When a-Ge17In20Te63 is calculated with r2SCAN+rVV10 (remark: a learned potential made the glass; its conductivities tend to be high), the Cahill–Pohl κ_min at room temperature is 0.26 W m-1 K-1, the high-temperature minimum thermal conductivity (Cahill model) is 0.27 W m-1 K-1, the longitudinal sound velocity v_l is 2.39 km s⁻¹ and the transverse sound velocity is 1.31 km s⁻¹.
We ran r2SCAN+rVV10 on a-Hf0.58Y0.33Si0.09OxNy (N/(N+O) = 0.22) (remark: a learned potential made the glass) and found that its Cahill–Pohl κ_min at room temperature is 0.91 W m-1 K-1, its high-temperature minimum thermal conductivity (Cahill model) is 1.0 W m-1 K-1, its longitudinal sound velocity v_l is 4.95 km s⁻¹ and its transverse sound velocity is 2.56 km s⁻¹.
When a-Zn0.79In0.13Sn0.08O1.145 is calculated with r2SCAN+rVV10 (remark: a learned potential made the glass), the Cahill–Pohl κ_min at room temperature is 0.95 W m-1 K-1, the high-temperature minimum thermal conductivity (Cahill model) is 1.1 W m-1 K-1, the longitudinal sound velocity v_l is 5.23 km s⁻¹ and the transverse sound velocity is 2.51 km s⁻¹.
When a-Ga19Se19Si11Te51 is calculated with r2SCAN+rVV10 (remark: a learned potential made the glass; its conductivities tend to be high), the Cahill–Pohl κ_min at room temperature is 0.26 W m-1 K-1, the high-temperature minimum thermal conductivity (Cahill model) is 0.26 W m-1 K-1, the longitudinal sound velocity v_l is 2.31 km s⁻¹ and the transverse sound velocity is 1.30 km s⁻¹.
We ran r2SCAN+rVV10 on a-As18Se82 (remark: a learned potential made the glass; its conductivities tend to be high) and found that its Cahill–Pohl κ_min at room temperature is 0.24 W m-1 K-1, its high-temperature minimum thermal conductivity (Cahill model) is 0.24 W m-1 K-1, its longitudinal sound velocity v_l is 2.03 km s⁻¹ and its transverse sound velocity is 1.07 km s⁻¹.
When a-Ti0.8Bi0.2O1.9 is calculated with r2SCAN+rVV10 (remark: a learned potential made the glass), the Cahill–Pohl κ_min at room temperature is 1.0 W m-1 K-1, the high-temperature minimum thermal conductivity (Cahill model) is 1.2 W m-1 K-1, the longitudinal sound velocity v_l is 5.34 km s⁻¹ and the transverse sound velocity is 2.85 km s⁻¹.
We ran r2SCAN+rVV10 on a-Sn0.51Zn0.49O1.51 (remark: a learned potential made the glass) and found that its Cahill–Pohl κ_min at room temperature is 0.98 W m-1 K-1, its high-temperature minimum thermal conductivity (Cahill model) is 1.1 W m-1 K-1, its longitudinal sound velocity v_l is 5.29 km s⁻¹ and its transverse sound velocity is 2.68 km s⁻¹.
We ran r2SCAN+rVV10 on amorphous As41Ge18Te41 (remark: a learned potential made the glass; its conductivities tend to be high) and found that its Cahill–Pohl κ_min at room temperature is 0.29 W m-1 K-1, its high-temperature minimum thermal conductivity (Cahill model) is 0.29 W m-1 K-1, its longitudinal sound velocity v_l is 2.43 km s⁻¹ and its transverse sound velocity is 1.34 km s⁻¹.
When a-Sn0.6Al0.4O1.8 is calculated with r2SCAN+rVV10 (remark: a learned potential made the glass), the Cahill–Pohl κ_min at room temperature is 1.2 W m-1 K-1, the high-temperature minimum thermal conductivity (Cahill model) is 1.4 W m-1 K-1, the longitudinal sound velocity v_l is 6.21 km s⁻¹ and the transverse sound velocity is 3.35 km s⁻¹.
We ran r2SCAN+rVV10 on amorphous In65Ge22Hf13 oxide (remark: a learned potential made the glass) and found that its Cahill–Pohl κ_min at room temperature is 0.87 W m-1 K-1, its high-temperature minimum thermal conductivity (Cahill model) is 0.97 W m-1 K-1, its longitudinal sound velocity v_l is 4.83 km s⁻¹ and its transverse sound velocity is 2.40 km s⁻¹.
When a-Bi0.44Te0.56O1.78 is calculated with r2SCAN+rVV10 (remark: a learned potential made the glass), the Cahill–Pohl κ_min at room temperature is 0.49 W m-1 K-1, the high-temperature minimum thermal conductivity (Cahill model) is 0.51 W m-1 K-1, the longitudinal sound velocity v_l is 2.81 km s⁻¹ and the transverse sound velocity is 1.58 km s⁻¹.
We ran r2SCAN+rVV10 on amorphous Si55Al45 oxynitride with 38% N (remark: a learned potential made the glass) and found that its Cahill–Pohl κ_min at room temperature is 1.4 W m-1 K-1, its high-temperature minimum thermal conductivity (Cahill model) is 1.9 W m-1 K-1, its longitudinal sound velocity v_l is 8.03 km s⁻¹ and its transverse sound velocity is 4.66 km s⁻¹.
When a-As23Sb34Se43 is calculated with r2SCAN+rVV10 (remark: a learned potential made the glass; its conductivities tend to be high), the Cahill–Pohl κ_min at room temperature is 0.29 W m-1 K-1, the high-temperature minimum thermal conductivity (Cahill model) is 0.29 W m-1 K-1, the longitudinal sound velocity v_l is 2.38 km s⁻¹ and the transverse sound velocity is 1.29 km s⁻¹.
When a-Ge5Se7Te88 is calculated with r2SCAN+rVV10 (remark: a learned potential made the glass; its conductivities tend to be high), the Cahill–Pohl κ_min at room temperature is 0.23 W m-1 K-1, the high-temperature minimum thermal conductivity (Cahill model) is 0.23 W m-1 K-1, the longitudinal sound velocity v_l is 2.17 km s⁻¹ and the transverse sound velocity is 1.15 km s⁻¹.